Ni5V2O10 (C2/m)
functional: r²SCAN+rVV10
magnetic moment: 0.00 μB/formula unit

Fe<sub>4</sub>Pt<sub>5</sub> (#139)
functional: DFT (PBEsol)
net moment: 12.80 μB per formula unit

CsTcO(OH)F2 (P21/m)
functional: r2SCAN meta-GGA
magnetic moment: 0.00 μB per formula unit

Hf3SnO8 (P1)
functional: r2SCAN meta-GGA
net moment per formula unit: 0.00 μB

Na<sub>2</sub>GeO<sub>3</sub> (#36)
functional: r²SCAN+rVV10
net moment: 0.00 μB per formula unit

PrRu4P12 (Im-3)
functional: RPBE
remark: 4f moments left out
net magnetic moment: 0.00 μB per formula unit

PbTeO<sub>3</sub> (#11)
functional: DFT (PBE)
net magnetic moment: 0.00 μB/formula unit

NiNaNO4 (Pnma)
functional: PBE+U
remark: another spin order may be lower
total magnetic moment: 2.00 μB per formula unit

K<sub>4</sub>AgCuSiF<sub>12</sub> (#71)
functional: r²SCAN+U+rVV10
net moment per formula unit: 0.00 μB

tetragonal rutile VO<sub>2</sub>
functional: r2SCAN meta-GGA
magnetic moment per formula unit: 1.00 μB

Ag<sub>2</sub>CdSiS<sub>4</sub> (#121)
functional: r2SCAN meta-GGA
magnetic moment: 0.00 μB per formula unit

RhSi<sub>3</sub>P<sub>3</sub> (#160)
functional: r2SCAN meta-GGA
net moment: 0.00 μB per formula unit

ZrV<sub>3</sub>S<sub>5</sub>Te<sub>3</sub> (#156)
functional: rev-vdW-DF2
remark: doubtful
magnetic moment: 0.38 μB per formula unit

LaTh3CN3 (Pm-3m)
functional: r2SCAN meta-GGA
net moment: 0.00 μB/formula unit

Rh<sub>3</sub>NiGa<sub>2</sub> (#164)
functional: HISS
net moment per formula unit: 2.0 μB

MoVS2Se2 (P3m1)
functional: DFT (PBE)
remark: another spin order may be lower
total spin moment per formula unit: 0.77 μB

Ni<sub>9</sub>Sn (#164)
functional: r2SCAN meta-GGA
remark: the magnetic order is undecided
total magnetic moment per formula unit: 0.00 μB

Fe2Co2Ni3Pt (Fmmm)
functional: DFT (PBEsol)
remark: another spin order may be lower
total spin moment per formula unit: 11.06 μB

Zr<sub>3</sub>Be<sub>2</sub>C<sub>4</sub> (#166)
functional: r²SCAN+rVV10
total magnetic moment per formula unit: 0.00 μB

orthoferrite SmFeO<sub>3</sub>
functional: r²SCAN+U
remark: 4f moments left out
magnetic moment per formula unit: 0.00 μB

Pm<sub>15</sub>LuSe<sub>8</sub>O<sub>48</sub> (#1)
functional: r2SCAN meta-GGA
remark: 4f moments left out
net moment per formula unit: 0.00 μB

GeSi4 (Pnma)
functional: HSE06+D3
total magnetic moment per formula unit: 0.00 μB

wurtz-kesterite Ag<sub>2</sub>ZnSiS<sub>4</sub>
functional: HSE06 hybrid DFT
net magnetic moment: 0.00 μB/formula unit

Mg<sub>2</sub>Zr<sub>3</sub>C<sub>2</sub>O<sub>3</sub> (#156)
functional: r2SCAN meta-GGA
total magnetic moment per formula unit: 0.00 μB